Simulation summary

Task: estimate the r²SCAN result for Ba$_{3}$Sc$_{4}$O$_{9}$ (No. 148).
Answer: heat capacity per unit mass at 300 K 0.455 kJ/(kg K)